Formula & Symmetry & Case & Method & Remark & Result \\
\hline
rhombohedral RbZr$_{2}$(PO$_{4}$)$_{3}$ & R$\bar{3}$c & O vacancy, 36f site at (0.03, 0.2, 0.9) & r2SCAN with HSE06 band edges & - & unpaired electrons (charge +2) 0.00; unpaired electrons (charge 0) 0.00; unpaired electrons (charge -1) 1; unpaired electrons (charge -2) 2 \\
CdAl4Sb4S & R3m & Mg on Al's site, site 3a at 0 0 0.39 & r2SCAN+rVV10 with HSE06 band edges & further charges may be stable & unpaired electrons (charge 0) 1; unpaired electrons (charge -1) 0.00 \\